{"compound": "Nb3CuN", "space_group": "Cmcm", "method": "r2SCAN", "unscreened plasma energy of free electrons [eV]": 3.11, "least unscreened plasma energy over polarisations [eV]": 2.77, "lowest plasmon [eV]": 18.82, "sunlight absorbed by an opaque piece [%]": 42, "daylight through a 10 nm film [%]": 18, "width of hyperbolic range [eV]": 0.00}
{"compound": "tetragonal Au₅CaSr₄", "space_group": "P4/mmm, No. 123", "method": "r2SCAN", "unscreened plasma energy of free electrons [eV]": 5.66, "least unscreened plasma energy over polarisations [eV]": 5.60, "lowest plasmon [eV]": 10.19, "plasmonic quality −ε1/ε2 at 633 nm": 0.93, "sunlight absorbed by an opaque piece [%]": 36, "daylight through a 10 nm film [%]": 66}
{"compound": "orthorhombic Ga₃Ti₂V₂", "space_group": "Cmmm, No. 65", "method": "r2SCAN", "unscreened plasma energy of free electrons [eV]": 3.87, "least unscreened plasma energy over polarisations [eV]": 2.98, "lowest plasmon [eV]": 16.35, "sunlight absorbed by an opaque piece [%]": 43, "daylight through a 10 nm film [%]": 21, "width of hyperbolic range [eV]": 0.00}
{"compound": "Ga2Sn2Bi", "space_group": "P4/mbm", "method": "r2SCAN+rVV10", "unscreened plasma energy of free electrons [eV]": 7.13, "least unscreened plasma energy over polarisations [eV]": 6.36, "lowest plasmon [eV]": 13.55, "plasmonic quality −ε1/ε2 at 633 nm": 1.8, "sunlight absorbed by an opaque piece [%]": 14, "daylight through a 10 nm film [%]": 12}
{"compound": "orthorhombic C₂NdNi", "space_group": "Amm2, No. 38", "method": "r2SCAN", "unscreened plasma energy of free electrons [eV]": 3.16, "least unscreened plasma energy over polarisations [eV]": 2.33, "lowest plasmon [eV]": 15.30, "interband onset [eV]": 0.42, "sunlight absorbed by an opaque piece [%]": 59, "daylight through a 10 nm film [%]": 38}
{"compound": "La2Co", "space_group": "R-3m", "method": "r2SCAN", "unscreened plasma energy of free electrons [eV]": 4.28, "least unscreened plasma energy over polarisations [eV]": 3.52, "lowest plasmon [eV]": 10.07, "sunlight absorbed by an opaque piece [%]": 41, "daylight through a 10 nm film [%]": 20, "width of hyperbolic range [eV]": 0.00}
{"compound": "tetragonal CFe₆Zn₂", "space_group": "P4/mmm, No. 123", "method": "r2SCAN", "unscreened plasma energy of free electrons [eV]": 3.78, "least unscreened plasma energy over polarisations [eV]": 3.03, "lowest plasmon [eV]": 15.74, "plasmonic quality −ε1/ε2 at 633 nm": 0.33, "sunlight absorbed by an opaque piece [%]": 40, "daylight through a 10 nm film [%]": 28}
{"compound": "monoclinic Bi₂PdRhSr", "space_group": "P2₁/m, No. 11", "method": "r2SCAN+rVV10", "unscreened plasma energy of free electrons [eV]": 4.07, "least unscreened plasma energy over polarisations [eV]": 3.07, "lowest plasmon [eV]": 11.32, "plasmonic quality −ε1/ε2 at 633 nm": 0.53, "sunlight absorbed by an opaque piece [%]": 42, "daylight through a 10 nm film [%]": 48}
{"compound": "tetragonal GaLaY₂", "space_group": "P4/mmm, No. 123", "method": "r2SCAN", "unscreened plasma energy of free electrons [eV]": 3.40, "least unscreened plasma energy over polarisations [eV]": 1.33, "lowest plasmon [eV]": 12.58, "plasmonic quality −ε1/ε2 at 633 nm": 0.06, "sunlight absorbed by an opaque piece [%]": 42, "daylight through a 10 nm film [%]": 22}
{"compound": "cubic In₂Sn", "space_group": "Fm3̄m, No. 225", "method": "r2SCAN", "unscreened plasma energy of free electrons [eV]": 4.74, "lowest plasmon [eV]": 11.62, "plasmonic quality −ε1/ε2 at 633 nm": 0.65, "sunlight absorbed by an opaque piece [%]": 25, "daylight through a 10 nm film [%]": 18, "mean interband ε2 from 800 to 2500 nm": 81}